Calculated properties

At the r2SCAN meta-GGA level, CaF6Rb2Sn (space group Fm-3m) shows a net magnetic moment of 0.00 μB/formula unit.

At the rev-vdW-DF2 level, Mo2NbSe8V (space group Pmm2) shows a magnetic moment of 0.00 μB/formula unit.

At the r2SCAN meta-GGA level, Sr2YbTaO6 (space group P21/c) (remark: the magnetic order is undecided) shows a net moment m per formula unit of 0.00 μB.

According to r2SCAN meta-GGA, BaGd2Se4 (space group Pnma) (remark: the magnetic order is undecided) has a total magnetic moment of 0.00 μB/formula unit.

At the r2SCAN+U level, Sr2FePdO6 (space group C2/m) shows a net magnetic moment of 0.00 μB/formula unit.

At the DFT (PBEsol) level, IrO4W (space group I41md) (remark: another spin order may be lower) shows a total spin moment per formula unit of 0.97 μB.

According to r2SCAN meta-GGA, Cu6SiO8 (space group F-43m) (remark: another spin order may be lower) has a total magnetic moment of 6.0 μB per formula unit.

According to optPBE-vdW, F6TlU (space group R-3) (remark: another spin order may be lower) has a net magnetic moment of 1.00 μB/formula unit.

At the TM level, Fe3Al (space group Fm-3m) shows a net moment m per formula unit of 6.01 μB.

At the TASK level, Ba2MnO6Zr (space group Fm-3m) (remark: not the ground state) shows a total magnetic moment of 3.0 μB per formula unit.

According to HSEsol, Fe3Pd (space group Pmmn) (remark: another spin order may be lower) has a net moment m per formula unit of 9.62 μB.

At the r2SCAN+rVV10 level, Cd12NiTe16Zn3 (space group Fmm2) shows a total magnetic moment of 0.00 μB per formula unit.